Simulation summary

r2SCAN+DMFT at 600 K with no U on the anions gives gallium titanium nitride (GaTi₄N₃) (P6₃/mmc) (double counting: following, bands: r2scan, kelvin: 600, wavelength: 5000) a band gap in the paramagnetic state (DMFT optics) of 0.0 eV, a reflectivity at 5000 nm (DMFT) of 78 %, an α(5000 nm) from DMFT of 20.5 per μm, a conductivity spectral weight from 0 to 0.5 eV in DMFT, normalised to its band-theory value of 113 %, a solar absorptance αs of a planar surface (DMFT) of 38.4 % and a visible light transmittance of a 10 nm metal film (DMFT) of 31 %.